Calculated properties

compound & space group & case & functional & splitting of the conduction edge between the spins by G0W0 from r2SCAN+U with spin-orbit coupling [eV] \\
\hline
SrNi$_{4}$O$_{8}$ & R-3m, No. 166 & start: r²SCAN+U & G0W0@r2SCAN+U with spin-orbit coupling & 0.00 \\
FeMoO4 & P2/c & start: r²SCAN+U & G0W0@r2SCAN+U with spin-orbit coupling & 0.00 \\